Computed values

Fe₈Ga(110) slab (I4/mmm, no. 139) by r2SCAN (remark: on the Fe side of (110), next to Fe) → r2SCAN H₂* dissociation barrier 0.04 eV, dissociative chemisorption energy of H₂ with fragments on neighbouring sites at the r²SCAN level -1.53 eV, energy of the H₂ dissociation transition state with the r2SCAN functional -0.31 eV